Computed values

PET-MAD-S 1.6 (machine-learned potential) run on In5AlY2 in I4/mmm, tetragonal finished: conventional cell volume = 377.1 Å³, number of formula units Z = 2
SevenNet-l3i5 (machine-learned potential) run on Al8As7P in P3m1, trigonal finished: volume of the unit cell = 369.8 Å³, number of formula units Z = 1, volume per atom = 23.12 Å³
r²SCAN run on Ba2LaCu4O8 in Cmmm finished: volume of the unit cell (Z = 2) = 418.2 Å³
r²SCAN run on Mg2BaO3 in P-3m1, trigonal finished: unit cell volume = 75.96 Å³, number of formula units Z = 1